Calculated properties

[PBEsol+DMFT] CrRh4NiAl2 [No. 123], fixed CrRh4NiGa2 cell: largest lasting moment of a d shell in the paramagnet = 2.879 μB, largest instantaneous moment of a d shell = 3.237 μB
[r2SCAN+SOC] Mg2AgGaTe4 [I-42m]: volume = 32.3 Å³/atom